Crystal, Space group, Functional, Result
Sr₂GeAsN, P2₁/m, r2SCAN, volume of the unit cell 236.0 Å³; number of atoms in the cell 10
Ta2Rh3Ir3, Pmmm, r2SCAN, conventional cell volume (Z = 1) 117.0 Å³
Ti₁₇Al₁₂, I-43m, r2SCAN, cell volume V 962.8 Å³; number of atoms in the cell 58
RuOsP, Pnma, r2SCAN, volume of the conventional unit cell 160.1 Å³; number of formula units Z 4
Mg₄SiGe, P4/mmm, optB88-vdW, unit-cell volume 131.5 Å³; number of formula units Z 1; volume per atom 21.91 Å³
AlGeTaO6, P42nm, SevenNet-0 (machine-learned potential), unit-cell volume 185.4 Å³; number of formula units Z 2
KYS₂, R-3m, PET-MAD-S 1.6 (machine-learned potential), cell volume V (hexagonal axes) 311.0 Å³; number of formula units Z 3
BaCo₄N₂, I-4m2, r2SCAN, cell volume 255.5 Å³; number of formula units Z 2
Na₃Er₃ThTe₈, R-3m, r²SCAN+rVV10, unit-cell volume (hexagonal axes) 1471 Å³; number of formula units Z 3
BiCuO2, P21/m, r²SCAN+rVV10, volume of the conventional unit cell (Z = 2) 126.0 Å³
SnSi4Ge3C2, Imm2, r2SCAN, unit cell volume 345.9 Å³; number of formula units Z 2
CaWO₄, I4₁/a, PBEsol, unit-cell volume 307.0 Å³; number of formula units Z 4
TlBiF₆, R-3m, LDA, "volume of the unit cell (hexagonal axes, 24 atoms) 369.9 Å³; volume per atom 15.41 Å³"
CsNaS, P4/nmm, PBEsol, volume of the unit cell 176.1 Å³; number of atoms in the cell 6
BaPt₄Ag, F-43m, r2SCAN, cell volume V 464.5 Å³; number of formula units Z 4
NaAg₃ZrSe₃S, R3m, PBEsol, "cell volume (hexagonal axes, 27 atoms) 703.0 Å³"
CaCe₂Se₂F₄, I4/mmm, r2SCAN, unit cell volume 322.2 Å³; number of atoms in the cell 18
Na2CuV2F14, P21/c, r²SCAN+U+rVV10, unit cell volume (38 atoms) 575.7 Å³
Mg₂TiGeO₆, R3, SevenNet-l3i5+D3(BJ) (machine-learned potential), unit cell volume (hexagonal axes) 302.9 Å³; number of formula units Z 3
Ga₅Sb₂P₂As, P1, optB88-vdW, cell volume 251.5 Å³; number of atoms in the cell 10
Cs₈K₄LiAg₅BiTa₅Te₂₄, F222, r²SCAN+rVV10, unit cell volume 7467 Å³; number of formula units Z 4
rock salt CrC, -, HISS, conventional cell volume 71.85 Å³; number of atoms in the cell 8
HfScCu, P4/mmm, PBEsol, volume of the conventional unit cell 109.9 Å³; number of formula units Z 2; volume per atom 18.31 Å³
Hf4CoC2, Cmcm, r2SCAN, volume of the unit cell (28 atoms) 420.6 Å³
Ta2NbPO10, Pm, r2SCAN, unit-cell volume 181.7 Å³; number of atoms in the cell 14; volume per atom 12.98 Å³
WCrO6, P4/mmm, PBEsol, volume of the unit cell (Z = 1) 101.6 Å³
Ba₃Au₄In₄, I-43m, r2SCAN, unit cell volume (Z = 2) 651.0 Å³; volume per atom 29.59 Å³
LiHg2AlCl6, P1, PBEsol, cell volume V (10 atoms) 268.2 Å³; volume per atom 26.82 Å³
SrAg₂Al, Cmcm, PET-OMat-S (machine-learned potential), volume of the unit cell 386.5 Å³; number of atoms in the cell 16
brookite (TiO₂), -, r2SCAN, cell volume 258.5 Å³; number of atoms in the cell 24; volume per atom 10.77 Å³
Cs2SO4, Pnma, HSE06, volume of the unit cell 585.2 Å³; number of atoms in the cell 28
Tl₂Cu₂SnS₄, Ibam, r²SCANh, cell volume (36 atoms) 828.7 Å³